First-principles data

SrLi4N2 (I41/amd, tetragonal) by MACE-MPA-0+D3(BJ) (machine-learned potential) -> conventional cell volume (28 atoms) 369.5 Å³
Cd2ZnCo2La4 (Pm, monoclinic) by MACE-MPA-0 (machine-learned potential) -> conventional cell volume 227.7 Å³, number of atoms in the cell 9